Computed values

LaRh4Hg (space group F-43m) was studied in DFT-PBEsol, where its density of states within about 0.4 eV of the Fermi level equals 1.293 states/eV per atom. Within DFT-r2SCAN, CsLiWO4 (cesium lithium tungsten oxide) (space group Cc) is found to have a formation energy of -2.42 eV/atom. Within DFT-HSE06, cubic Laves phase NbCo2 is found to have a lowest optical phonon at the zone centre (negative if imaginary) of -98.97 cm⁻¹. Within DFT-r2SCAN, TlBa2(OH)7 (space group C2/c) is found to have an electrons per atom (filled shells, O 2p) of 5.1, a band centre from the valence band top (filled shells, O 2p) of -2.07 eV, an electrons per atom (filled shells, H 1s) of 0.3 and a band centre from the valence band top (filled shells, H 1s) of -4.77 eV. PtSeS (space group P3m1) was studied in r²SCAN+rVV10 and r²SCAN (remark: signs depend on the cell's orientation), where its piezoelectric strain coefficient (d15) equals -11.2 pC/N, its piezoelectric strain coefficient (d22) equals 1.9 pC/N, its piezoelectric strain coefficient (d31) equals 2.3 pC/N and its piezoelectric strain coefficient (d33) equals -24.4 pC/N. Within DFT-r2SCAN, ZrTi5N6 (zirconium titanium nitride) (space group C2/m) is found to have a daylight through a 10 nm film of 71 %, a width of hyperbolic range of 0.00 eV and a mean interband ε2 from 800 to 2500 nm of 10. TaNbC2 (tantalum niobium carbide) (space group R3m) was studied in DFT-r2SCAN, where its volume equals 11.4 Å³/atom. CGe5 (space group P3m1) was studied in DFT-r2SCAN, where its density of states within about 0.2 eV of the Fermi level equals 0.065 states/eV per atom.